Simulation summary

Q: What does GGA-PBEsol give for a thin film exposing the (11-20) face of RuAgCu$_{2}$ (approximately 8 Å thick) (remark: doubtful)?
A: The largest spin moment on one atom is 0.319 μB.